First-principles data

Within r²SCAN, La4Rh7P6 (space group Im-3m, #229) is found to have a Drude plasma frequency of 2.10 eV, a √⟨v_F²⟩ of 2.45 ×10⁵ m/s, a product of electrical resistivity ρ and carrier mean free path λ of 30.0 ×10⁻¹⁶ Ω m² and a current spin polarization of -4 %.
Within r²SCAN, Ni7Cu4Zn (space group P-1) is found to have a Drude plasma frequency of 5.00 eV, a √⟨v_F²⟩ of 3.35 ×10⁵ m/s, a product of electrical resistivity ρ and carrier mean free path λ of 10.0 ×10⁻¹⁶ Ω m², a lowest Drude plasma frequency of 4.83 eV, a largest intraband plasma frequency of 5.27 eV and a ρλ along the most favorable axis of 8.49 ×10⁻¹⁶ Ω m².
Within r²SCAN, Sr3Si4 (space group Immm, #71) is found to have a Drude plasma frequency of 3.13 eV, a √⟨v_F²⟩ of 4.36 ×10⁵ m/s, a product of electrical resistivity ρ and carrier mean free path λ of 23.8 ×10⁻¹⁶ Ω m², a lowest Drude plasma frequency of 2.11 eV, a largest intraband plasma frequency of 4.47 eV and a ρλ along the most favorable axis of 13.0 ×10⁻¹⁶ Ω m².
Y6MnSn2 (space group P-62m, #189) was studied in r²SCAN, where its Drude plasma frequency equals 1.65 eV, its √⟨v_F²⟩ equals 2.24 ×10⁵ m/s, its product of electrical resistivity ρ and carrier mean free path λ equals 43.9 ×10⁻¹⁶ Ω m², its lowest Drude plasma frequency equals 1.14 eV, its largest intraband plasma frequency equals 2.35 eV and its ρλ along the most favorable axis equals 22.9 ×10⁻¹⁶ Ω m².
CaY2Zn4Si4 (space group Immm, #71) was studied in r²SCAN, where its Drude plasma frequency equals 3.39 eV, its √⟨v_F²⟩ equals 5.07 ×10⁵ m/s, its product of electrical resistivity ρ and carrier mean free path λ equals 23.4 ×10⁻¹⁶ Ω m², its lowest Drude plasma frequency equals 2.87 eV, its largest intraband plasma frequency equals 3.76 eV and its ρλ along the most favorable axis equals 19.9 ×10⁻¹⁶ Ω m².
Within r²SCAN, VNi3Ga2 (space group P4/mmm, #123) is found to have a Drude plasma frequency of 4.05 eV, a √⟨v_F²⟩ of 3.59 ×10⁵ m/s, a product of electrical resistivity ρ and carrier mean free path λ of 11.8 ×10⁻¹⁶ Ω m², a lowest Drude plasma frequency of 3.49 eV, a largest intraband plasma frequency of 4.31 eV and a ρλ along the most favorable axis of 10.1 ×10⁻¹⁶ Ω m².
HfZrSb (space group Pnma) was studied in r²SCAN, where its Drude plasma frequency equals 2.85 eV, its √⟨v_F²⟩ equals 3.01 ×10⁵ m/s, its product of electrical resistivity ρ and carrier mean free path λ equals 19.7 ×10⁻¹⁶ Ω m², its lowest Drude plasma frequency equals 2.57 eV, its largest intraband plasma frequency equals 3.25 eV and its ρλ along the most favorable axis equals 15.4 ×10⁻¹⁶ Ω m².
Within r²SCAN, Lu5Ge3 (space group P63/mcm, #193) is found to have a Drude plasma frequency of 2.01 eV, a √⟨v_F²⟩ of 2.83 ×10⁵ m/s, a product of electrical resistivity ρ and carrier mean free path λ of 38.3 ×10⁻¹⁶ Ω m², a lowest Drude plasma frequency of 1.93 eV, a largest intraband plasma frequency of 2.17 eV and a ρλ along the most favorable axis of 30.1 ×10⁻¹⁶ Ω m².
Within r²SCAN, ZrVMo (space group Imma) is found to have a Drude plasma frequency of 4.17 eV, a √⟨v_F²⟩ of 3.46 ×10⁵ m/s, a product of electrical resistivity ρ and carrier mean free path λ of 10.7 ×10⁻¹⁶ Ω m², a lowest Drude plasma frequency of 3.50 eV, a largest intraband plasma frequency of 5.19 eV and a ρλ along the most favorable axis of 7.42 ×10⁻¹⁶ Ω m².
Within r²SCAN, LaPt2In (space group R-3m, #166) is found to have a Drude plasma frequency of 5.28 eV, a √⟨v_F²⟩ of 6.82 ×10⁵ m/s, a product of electrical resistivity ρ and carrier mean free path λ of 13.2 ×10⁻¹⁶ Ω m², a lowest Drude plasma frequency of 3.89 eV, a largest intraband plasma frequency of 5.85 eV and a ρλ along the most favorable axis of 11.2 ×10⁻¹⁶ Ω m².
Within r²SCAN, CsHgZnF6 (space group Imma, #74) is found to have a Drude plasma frequency of 1.43 eV, a √⟨v_F²⟩ of 2.21 ×10⁵ m/s, a product of electrical resistivity ρ and carrier mean free path λ of 58.5 ×10⁻¹⁶ Ω m², a lowest Drude plasma frequency of 1.37 eV, a largest intraband plasma frequency of 1.52 eV and a ρλ along the most favorable axis of 53.9 ×10⁻¹⁶ Ω m².
Within r²SCAN, Sr2Pd3PtIn4 (space group P-4m2) is found to have a Drude plasma frequency of 4.64 eV, a √⟨v_F²⟩ of 6.39 ×10⁵ m/s, a product of electrical resistivity ρ and carrier mean free path λ of 15.4 ×10⁻¹⁶ Ω m², a lowest Drude plasma frequency of 3.30 eV, a largest intraband plasma frequency of 5.18 eV and a ρλ along the most favorable axis of 12.1 ×10⁻¹⁶ Ω m².
Y2RhIn3 (space group Pmm2, #25) was studied in r²SCAN, where its Drude plasma frequency equals 3.91 eV, its √⟨v_F²⟩ equals 5.25 ×10⁵ m/s, its product of electrical resistivity ρ and carrier mean free path λ equals 18.5 ×10⁻¹⁶ Ω m², its lowest Drude plasma frequency equals 2.30 eV, its largest intraband plasma frequency equals 5.53 eV and its ρλ along the most favorable axis equals 10.5 ×10⁻¹⁶ Ω m².
Within r²SCAN, Cs2NaCaF6 (space group Fm-3m, #225) is found to have a Drude plasma frequency of 0.90 eV, a √⟨v_F²⟩ of 0.57 ×10⁵ m/s, a product of electrical resistivity ρ and carrier mean free path λ of 37.8 ×10⁻¹⁶ Ω m² and a current spin polarization of -100 %.
Th3Ni2B2C3 (space group I4/mmm, #139) was studied in r²SCAN, where its Drude plasma frequency equals 3.93 eV, its √⟨v_F²⟩ equals 4.19 ×10⁵ m/s, its product of electrical resistivity ρ and carrier mean free path λ equals 15.1 ×10⁻¹⁶ Ω m², its lowest Drude plasma frequency equals 2.20 eV, its largest intraband plasma frequency equals 4.56 eV and its ρλ along the most favorable axis equals 11.6 ×10⁻¹⁶ Ω m².
MgTi2MnIr2Al2 (space group P-4m2) was studied in r²SCAN, where its Drude plasma frequency equals 1.45 eV, its √⟨v_F²⟩ equals 2.19 ×10⁵ m/s, its product of electrical resistivity ρ and carrier mean free path λ equals 53.5 ×10⁻¹⁶ Ω m², its lowest Drude plasma frequency equals 1.28 eV, its largest intraband plasma frequency equals 1.53 eV and its ρλ along the most favorable axis equals 48.4 ×10⁻¹⁶ Ω m².